1. K2LiPO4 (C2/m): r2SCAN meta-GGA ∂Eg/∂p 144 meV/GPa, calculated derivative of the band gap with respect to ln V -7.12 eV, calculated hydrostatic deformation potential of the lowest direct gap (dE/d ln V) -7.12 eV, K 49.5 GPa
2. K2CaSi4O10 (P-1): r2SCAN meta-GGA ΔHf -2.96 eV/atom
3. K3Fe5(PO4)6 (C2/c, monoclinic): r2SCAN+U calculated VBM–CBM gap 2.31 eV
4. cubic Sc2O3 (Ia-3, cubic), zirconium-on-scandium substitution, Wyckoff site 8a, x = 0, y = 0, z = 0: r2SCAN with HSE06 band edges spectral width of the emission at room temperature (h⁺ capture, initial q = 0) 0.63 eV
5. MoCr2Si6 (C222): r2SCAN+SOC (remark: The undoped crystal's own electrons and holes change the coefficient by 10 μV/K or more up to 10¹⁹ per cm³ at 600 K and up to 10²⁰ at 900 K, and the second set's often at heavier doping and lower temperature too. Those values hang on the gap, and on giving electrons and holes the same relaxation time. HSE06 gives these bands a gap of 1.10 eV) intrinsic electrical conductivity in the c direction divided by the relaxation time at room temperature 0.00069 ×10¹⁸ per Ω m s, intrinsic electrical conductivity in the c direction divided by the relaxation time at 600 K 0.14 ×10¹⁸ per Ω m s, intrinsic electrical conductivity in the c direction divided by the relaxation time at 900 K 1.2 ×10¹⁸ per Ω m s
6. TiMo2Al (F-43m, cubic): vdW-DF-cx (remark: doubtful: it includes the strain energy of another functional's geometry) ΔHf -0.18 eV/atom
7. Rb2U2PuTe6 (C2/m, monoclinic): r2SCAN+rVV10 electron effective mass mn* (density of states) 5.3 m₀, effective density of states in the conduction band at room temperature 3.1e+20 per cm³, energy offset of the next same-spin conduction band 0.19 eV, mh* 3.8 m₀, valence-band density-of-states effective mass 7.4 m₀, effective valence band density of states (300 K) 5.1e+20 per cm³
8. InTe (C2/m, monoclinic): r2SCAN+rVV10 average QTAIM charge of In 0.57 e, average QTAIM charge of Te -0.57 e
9. CdPo (F-43m): HSE06+D3 calculated minimum direct energy gap 0.27 eV, calculated band gap including spin-orbit coupling 0.00 eV, crystal density 7.34 g/cm^3, ΔE vs. competing phases -139 meV per atom [observed: density = 7.2 g/cm³ (sphalerite)]
10. SrTi3O4 (Cmcm): r2SCAN+U magnetic moment per atom 0.00 μ_B/atom
11. V6FeGe (Pm-3, cubic): r2SCAN meta-GGA shear modulus 94.8 GPa, modulus of elasticity 243 GPa, Poisson ratio 0.28, crystal density 6.98 g/cm^3, K 186 GPa, universal elastic anisotropy index 0.13
12. BaSb2As (C2/m, monoclinic): HSE06 hybrid DFT calculated band gap including spin-orbit coupling 0.00 eV
13. Ca2MnCrO6 (P-1, triclinic): r2SCAN+U (remark: without LO-TO splitting) highest Γ-point phonon frequency 757 cm⁻¹
14. kermesite (Sb2OS2) (P-1, triclinic): perturbation theory (r2SCAN) high-frequency dielectric constant used as input to AMSET 7.8
15. ZrTi6Bi6 (P6/mmm): r2SCAN meta-GGA calculated band gap including spin-orbit coupling 0.00 eV
16. Fe5PdPt6 (Cmmm, orthorhombic): r2SCAN meta-GGA average Bader volume of Fe 10.0 Å³, average Bader volume of Pd 14.3 Å³, average Bader volume of Pt 17.6 Å³
17. Mg2SnTe4 (I-4, tetragonal), interstitial lithium: r2SCAN+rVV10 relaxation volume of one Li interstitial 25.2 Å³, change in total magnetic moment of the cell on adding one Li atom 0.00 Bohr magnetons
18. Sc2AuSi2 (P4/mbm, tetragonal): r2SCAN meta-GGA shear modulus 70.7 GPa, modulus of elasticity 177 GPa, Poisson ratio 0.25, crystal density 6.54 g/cm^3, K 118 GPa, universal elastic anisotropy index 0.27
19. CsInP2Se7 (C2, monoclinic): HSE06 hybrid DFT calculated VBM–CBM gap 2.24 eV
20. LiGaBr4 (P21/c), (010) surface, ending in 2 Br (out of GaBr3) over GaBr (out of GaBr3), Br, Li, Li, Br and GaBr3: r2SCAN+rVV10 surface energy 0.13 J/m^2
21. K2CuCl2F2 (Cmce, orthorhombic): r2SCAN meta-GGA hull distance 0.0 meV per atom, crystal binding energy relative to isolated atoms 3.54 eV/atom, crystal density 2.96 g/cm^3
22. Li5PSe (P4/mmm, tetragonal): MACE-MPA-0 (machine-learned potential) ΔHf -0.88 eV/atom
23. ceria (CeO2): r2SCAN meta-GGA energy spacing of the two uppermost valence bands 0.72 eV
24. LaRhGa4SiGe (P4mm, tetragonal): rev-vdW-DF2 (remark: doubtful: it includes the strain energy of another functional's geometry) ΔHf -0.46 eV/atom